First-principles data

Within HSE06 hybrid DFT, Li3SmBi2 in P-3m1 is found to have an undoped Seebeck coefficient at 300 K of -2 μV/K, an undoped Seebeck coefficient at 600 K of -3 μV/K and an undoped Seebeck coefficient at 900 K of -5 μV/K.

Within r2SCAN meta-GGA, Mg4ZrPt15 in P4/mmm is found to have a plasma frequency of 4.70 eV, a vF,rms of 3.99 ×10⁵ m/s, a ρ·λ of 10.1 ×10⁻¹⁶ Ω m², a lowest free-carrier plasma energy of 3.64 eV, a maximum Drude plasma frequency of 5.15 eV and a resistivity × MFP along the best axis of 8.35 ×10⁻¹⁶ Ω m².

a film of LaRu2(100) on LiBr(100) was studied in r2SCAN+rVV10 (remark: this method failed a lab check: work of separation), where its ideal work of separation equals 0.574 J m-2.

Within r2SCAN meta-GGA, Ti4SiB in P4/mcc is found to have an ε2 at 0.5 eV excluding the intraband (Drude) term of 57, an ε2 at 0.75 eV excluding the intraband (Drude) term of 39, an ε2 at 1 eV excluding the intraband (Drude) term of 30, an ε2 at 1.25 eV excluding the intraband (Drude) term of 24, an ε2 at 1.5 eV excluding the intraband (Drude) term of 17 and an ε2 at 2 eV excluding the intraband (Drude) term of 18.

Within r2SCAN+rVV10, GaPSe2S2 in P1 is found to have a principal component of the electric field gradient at the gallium site of 2.47 ×10²¹ V/m², a Ga quadrupolar asymmetry parameter ηQ of 0.04, a size of the Ga NMR quadrupolar coupling CQ of 10.2 MHz, a highest NQR transition frequency for Ga of 5.10 MHz, a principal component of the electric field gradient at the phosphorus site of 0.40 ×10²¹ V/m² and a P quadrupolar asymmetry parameter ηQ of 0.70.

Within r2SCAN+D4, ordered Mg0.4Cd0.6Te in I-4m2 is found to have a lowest zone-center optical phonon frequency (negative if imaginary) of 30.00 cm⁻¹, a direction-averaged optical dielectric constant of 6.301 and a directionally averaged long-wavelength refractive index of 2.510.

Within r2SCAN meta-GGA, V5CAs3 in P63/mcm is found to have a crystallographic density Dx of 7.10 g cm⁻³, an E_hull (compound itself excluded from the hull) of 134 meV per atom, a crystal binding energy relative to isolated atoms of 4.91 eV per atom and a DOS at EF of 0.59 per eV per atom.

Ti8In4CN3 in P-3m1 was studied in r2SCAN meta-GGA, where its ε2 at 3 eV excluding the intraband (Drude) term equals 13 and its ε2 at 5 eV excluding the intraband (Drude) term equals 11.

Within TASK, LiGaF4 in Cmmm is found to have an electron band mass of 0.78 m_e.

Within TASK, SmScAs2 in R-3m is found to have a magnetization M of 1.31 Bohr magnetons per atom.

Ca3Au8In in R3m was studied in r2SCAN meta-GGA, where its DOS at the Fermi level equals 0.42 per eV per atom.

Within r2SCAN+rVV10 with HSE06 band edges, interstitial Te (Te_i) in ordered Mg0.2Cd0.8Te in I-4m2 is found to have a (2+/+) CTL above the VBM of 0.07 eV, a (2+/+) CTL below the CBM of 1.79 eV, a (+/0) CTL above the VBM of 0.45 eV and a donor ionization energy (+/0) of 1.41 eV.

Within TASK, KZnHgGaSe4 in I-4 is found to have an electron band mass of 0.22 m_e.

ZrGe2O6 in P-31m (at 600 kelvin) was studied in r2SCAN meta-GGA, where its phonon thermal conductivity equals 8.1 W/m-K, its isotopically pure lattice thermal conductivity equals 8.2 W/m-K, its phonon thermal conductivity for a grain size of 100 nm equals 6.1 W/m-K, its lattice thermal diffusivity αL equals 2.3 mm²/s, its volumetric heat capacity at constant volume equals 3.60 MJ/(m³ K) and its mode-heat-capacity-weighted average anharmonic linewidth as a percentage of frequency equals 2.8.

Sc5Pd6Ag in Immm was studied in r2SCAN meta-GGA, where its ε2 at 0.5 eV excluding the intraband (Drude) term equals 98, its ε2 at 0.75 eV excluding the intraband (Drude) term equals 49, its ε2 at 1 eV excluding the intraband (Drude) term equals 25, its ε2 at 1.25 eV excluding the intraband (Drude) term equals 13, its ε2 at 1.5 eV excluding the intraband (Drude) term equals 8.7 and its ε2 at 2 eV excluding the intraband (Drude) term equals 5.7.

Within r2SCAN+rVV10, for its lowest face, HgBiAs in Pmn21 is found to have a surface energy of 0.42 J m-2 and a Φ of 4.10 eV.

Within r2SCAN-L, Ta2NbWRu2 in Cmmm (-3% axial strain in the [001] direction) is found to have a density of states within about 0.2 eV of the Fermi energy of 0.685 states/eV per atom.

BaCuZn2F8 in P-1 was studied in r2SCAN meta-GGA, where its 11 component of the elastic stiffness tensor in Voigt notation equals 60.6 GPa, its 12 component of the elastic stiffness tensor in Voigt notation equals 29.3 GPa, its 13 component of the elastic stiffness tensor in Voigt notation equals 37.9 GPa, its 22 component of the elastic stiffness tensor in Voigt notation equals 68.8 GPa, its 23 component of the elastic stiffness tensor in Voigt notation equals 36.5 GPa and its 33 component of the elastic stiffness tensor in Voigt notation equals 90.8 GPa.

Within r2SCAN meta-GGA, NbNi6Te2 in I-4m2 is found to have a modulus of elasticity in shear of 40 GPa and a Young's modulus of elasticity of 108 GPa.

Within DFT (PBEsol), Mn2Co3Tl in Cmmm (at the lattice parameters of Mn2Co3Al) is found to have a magnetization M of 1.36 Bohr magnetons per atom.

Within r2SCAN+rVV10, Ba2GeS4 in Ama2 is found to have a principal component of the electric field gradient at the germanium site of 1.66 ×10²¹ V/m², a Ge quadrupolar asymmetry parameter ηQ of 0.67, a size of the Ge NMR quadrupolar coupling CQ of 7.84 MHz and a highest NQR transition frequency for Ge of 1.26 MHz.

RbIrS2 in R-3m was studied in G0W0@r2SCAN (with r2SCAN's spin-orbit coupling added), where its computed lowest direct energy gap at the G0W0 level including spin–orbit interaction equals 2.35 eV and its lowest direct bandgap relative to the fundamental bandgap (one-shot GW with spin-orbit interaction) equals 0.15 eV.

Cu2HgGeTeS3 in Cm was studied in r2SCAN meta-GGA, where its 4p orbital population per Ge atom (occupied states) equals 2.2, its 5s orbital population per Te atom (occupied states) equals 1.8, its centre of gravity of the occupied Te 5s states with respect to the top of the valence band equals -11.70 eV, its 5p orbital population per Te atom (occupied states) equals 4.5, its centre of gravity of the occupied Te 5p states with respect to the top of the valence band equals -3.14 eV and its 3p orbital population per S atom (occupied states) equals 4.8.

Within MACE-MPA-0 (machine-learned potential), Fe6PtPdAg2 in P4mm is found to have a lowest zone-center optical phonon frequency (negative if imaginary) of 44.25 cm⁻¹.